Task: estimate the PBEsol result for AlB2-type magnesium diboride.
Answer: resistivity–mean free path product in the basal plane 8.357 10⁻¹⁶ Ω m², ρλ figure of merit for c-axis transport 10.39 10⁻¹⁶ Ω m², vL (polycrystal) 10.76 km/s, transverse acoustic velocity vT in polycrystalline form 6.662 km/s and Debye temperature from elastic constants 1034 K
Experiment gives MgB2 (P6/mmm) a Debye temperature of 750 K (calorimetric, from zero-field background analysis, specific heat).

Q: What does r2SCAN give for TaZr2C2N in P3m1?
A: The resistivity–mean free path product in the basal plane is 11.39 10⁻¹⁶ Ω m², the ρλ figure of merit for c-axis transport is 16.67 10⁻¹⁶ Ω m², the Poisson's ratio (Voigt–Reuss–Hill average) is 0.224, the vL (polycrystal) is 7.409 km/s, the transverse acoustic velocity vT in polycrystalline form is 4.418 km/s and the Debye temperature from elastic constants is 633.8 K.

Task: estimate the LDA result for trigonal RuCuAg in P3m1, trigonal.
Answer: resistivity–mean free path product in the basal plane 5.619 10⁻¹⁶ Ω m² and ρλ figure of merit for c-axis transport 10.13 10⁻¹⁶ Ω m²

Task: estimate the r2SCAN result for tetragonal titanium(II) hydride.
Answer: resistivity–mean free path product in the basal plane 16.55 10⁻¹⁶ Ω m² and ρλ figure of merit for c-axis transport 14.64 10⁻¹⁶ Ω m²

Q: What does r2SCAN give for hexagonal VWC₂ in P6̄m2, hexagonal?
A: The resistivity–mean free path product in the basal plane is 14.35 10⁻¹⁶ Ω m² and the ρλ figure of merit for c-axis transport is 4.560 10⁻¹⁶ Ω m².

Q: What does PBEsol give for gamma-TiCu in P4/nmm (+2% biaxial strain in the (001) plane)?
A: The resistivity–mean free path product in the basal plane is 9.928 10⁻¹⁶ Ω m², the ρλ figure of merit for c-axis transport is 15.76 10⁻¹⁶ Ω m², the strain energy Es is 6.033 meV atom⁻¹ and the average in-plane stress (σxx + σyy)/2 (tensile > 0) is 3.672 GPa.

Task: estimate the PBEsol result for ε-hafnium(II) hydride in I4/mmm, tetragonal.
Answer: resistivity–mean free path product in the basal plane 19.19 10⁻¹⁶ Ω m² and ρλ figure of merit for c-axis transport 17.68 10⁻¹⁶ Ω m²

Task: estimate the PBE result for rhombohedral calcium subnitride in R3̄m, rhombohedral (at 3 GPa).
Answer: resistivity–mean free path product in the basal plane 20.98 10⁻¹⁶ Ω m² and ρλ figure of merit for c-axis transport 178.7 10⁻¹⁶ Ω m²

Task: estimate the PBEsol result for tetragonal AlCuRu in I4mm, tetragonal (on the lattice of NiCuAl).
Answer: resistivity–mean free path product in the basal plane 5.961 10⁻¹⁶ Ω m² and ρλ figure of merit for c-axis transport 11.26 10⁻¹⁶ Ω m²

Task: estimate the r2SCAN result for rhombohedral TaSiB₂ in R3̄m, rhombohedral.
Answer: resistivity–mean free path product in the basal plane 7.980 10⁻¹⁶ Ω m² and ρλ figure of merit for c-axis transport 6.440 10⁻¹⁶ Ω m²

Q: What does r2SCAN give for AgCuAl3 in P3m1?
A: The resistivity–mean free path product in the basal plane is 13.72 10⁻¹⁶ Ω m², the ρλ figure of merit for c-axis transport is 15.04 10⁻¹⁶ Ω m², the Poisson's ratio (Voigt–Reuss–Hill average) is 0.331, the vL (polycrystal) is 5.489 km/s, the transverse acoustic velocity vT in polycrystalline form is 2.761 km/s and the Debye temperature from elastic constants is 365.3 K.

Task: estimate the PBEsol result for AuCu3-type YIn3 in Pm-3m (+1% biaxial strain in the (001) plane).
Answer: resistivity–mean free path product in the basal plane 11.88 10⁻¹⁶ Ω m², ρλ figure of merit for c-axis transport 10.16 10⁻¹⁶ Ω m², strain energy Es 1.941 meV atom⁻¹ and average in-plane stress (σxx + σyy)/2 (tensile > 0) 1.253 GPa

Task: estimate the PBE+rVV10L result for NbC in P-6m2 (on the lattice of NbN).
Answer: resistivity–mean free path product in the basal plane 6.549 10⁻¹⁶ Ω m² and ρλ figure of merit for c-axis transport 7.331 10⁻¹⁶ Ω m²

Task: estimate the r2SCAN result for face-centered cubic metallic silver (-1.5% biaxial strain in the (001) plane).
Answer: resistivity–mean free path product in the basal plane 8.471 10⁻¹⁶ Ω m² and ρλ figure of merit for c-axis transport 8.377 10⁻¹⁶ Ω m²

Q: What does r2SCAN give for hexagonal osmium in P6₃/mmc, hexagonal?
A: The resistivity–mean free path product in the basal plane is 6.520 10⁻¹⁶ Ω m² and the ρλ figure of merit for c-axis transport is 4.342 10⁻¹⁶ Ω m².

Task: estimate the PBEsol result for gamma titanium monoaluminide (-1.5% biaxial strain in the (001) plane).
Answer: resistivity–mean free path product in the basal plane 7.718 10⁻¹⁶ Ω m², ρλ figure of merit for c-axis transport 9.605 10⁻¹⁶ Ω m², strain energy Es 4.028 meV atom⁻¹ and average in-plane stress (σxx + σyy)/2 (tensile > 0) -2.824 GPa

Task: estimate the r2SCAN result for alpha-calcium metal (-1% biaxial strain in the (111) plane).
Answer: resistivity–mean free path product in the basal plane 12.75 10⁻¹⁶ Ω m², ρλ figure of merit for c-axis transport 13.54 10⁻¹⁶ Ω m², strain energy Es 1.224 meV atom⁻¹ and average in-plane stress (σxx + σyy)/2 (tensile > 0) -0.456 GPa

Task: estimate the PBEsol result for hexagonal tungsten monocarbide in P6̄m2, hexagonal (-1.2% uniaxial strain along [0001]).
Answer: resistivity–mean free path product in the basal plane 21.03 10⁻¹⁶ Ω m², ρλ figure of merit for c-axis transport 29.53 10⁻¹⁶ Ω m², strain energy Es 4.362 meV atom⁻¹ and uniaxial normal stress (compression negative) -11.46 GPa

Task: estimate the r2SCAN result for hexagonal ordered Ta₀.₅Nb₀.₅Ge in P6̄m2, hexagonal.
Answer: resistivity–mean free path product in the basal plane 14.19 10⁻¹⁶ Ω m² and ρλ figure of merit for c-axis transport 8.191 10⁻¹⁶ Ω m²

Task: estimate the PBE result for hcp Hf in P63/mmc (at 4 GPa).
Answer: resistivity–mean free path product in the basal plane 15.12 10⁻¹⁶ Ω m² and ρλ figure of merit for c-axis transport 11.33 10⁻¹⁶ Ω m²

Task: estimate the r2SCAN result for tetragonal RuIrGeV in P4mm, tetragonal.
Answer: resistivity–mean free path product in the basal plane 7.467 10⁻¹⁶ Ω m² and ρλ figure of merit for c-axis transport 8.328 10⁻¹⁶ Ω m²

Q: What does r2SCAN give for trigonal Al₃CuCo in P3m1, trigonal?
A: The resistivity–mean free path product in the basal plane is 13.21 10⁻¹⁶ Ω m², the ρλ figure of merit for c-axis transport is 24.84 10⁻¹⁶ Ω m², the Poisson's ratio (Voigt–Reuss–Hill average) is 0.221, the vL (polycrystal) is 7.317 km/s, the transverse acoustic velocity vT in polycrystalline form is 4.381 km/s and the Debye temperature from elastic constants is 600.8 K.

Q: What does PBEsol give for rhombohedral Hf₂CB in R3̄m, rhombohedral?
A: The resistivity–mean free path product in the basal plane is 8.767 10⁻¹⁶ Ω m² and the ρλ figure of merit for c-axis transport is 17.32 10⁻¹⁶ Ω m².

Task: estimate the PBEsol result for fcc palladium (+2.25% biaxial strain in the (001) plane).
Answer: resistivity–mean free path product in the basal plane 4.064 10⁻¹⁶ Ω m², ρλ figure of merit for c-axis transport 4.111 10⁻¹⁶ Ω m², strain energy Es 6.014 meV atom⁻¹ and average in-plane stress (σxx + σyy)/2 (tensile > 0) 2.576 GPa